First-principles data

DFT (r2SCAN) predicts that CuMgBeAlS4 in Pc, monoclinic has a Fröhlich coupling constant for electrons of 0.54, an E_b of the large electron polaron of 31.1 meV, an effective mass of the large electron polaron of 0.329 m_e, a dimensionless Fröhlich parameter α (holes) of 1.47 and a large hole polaron binding energy of 86.3 meV. DFT (r2SCAN) predicts that Be3MoN4 in Pmn2_1, orthorhombic has a Fröhlich coupling constant for electrons of 1.23, an E_b of the large electron polaron of 136.2 meV, an effective mass of the large electron polaron of 2.078 m_e, a ⟨ħω_LO⟩ of 109 meV, a clamped-ion dielectric constant ε_∞ for polaron modeling of 6.45 and a static dielectric constant ε_0 in the Fröhlich polaron model of 14.1.